Calculated properties

1. CsBi2Br7 (#2), p-type carriers: r²SCAN + SOC (remark: The holes are so heavy that they may hop rather than move in bands, which the calculation assumes) thermoelectric power at 600 K and a carrier density of 1e+18 cm⁻³ 763 μV/K, thermoelectric power at 600 K and a carrier density of 1e+19 cm⁻³ 565 μV/K, thermoelectric power at 600 K and a carrier density of 1e+20 cm⁻³ 366 μV/K, thermoelectric power at 600 K and a carrier density of 1e+21 cm⁻³ 168 μV/K
2. NaBeAs (#194), p-type carriers: r²SCAN + SOC thermoelectric power at 900 K and a carrier density of 1e+18 cm⁻³ 654 μV/K, thermoelectric power at 900 K and a carrier density of 1e+19 cm⁻³ 457 μV/K, thermoelectric power at 900 K and a carrier density of 1e+20 cm⁻³ 269 μV/K, thermoelectric power at 900 K and a carrier density of 1e+21 cm⁻³ 120 μV/K
3. CsNa2AsSe4 (I-42m): r2SCAN (remark: without LO-TO splitting) highest Γ-point phonon frequency 290 1/cm
4. AgPN2 (#122): r2SCAN (remark: signs depend on the cell's orientation) second-order non-linear optical coefficient d14 7.21 pm/V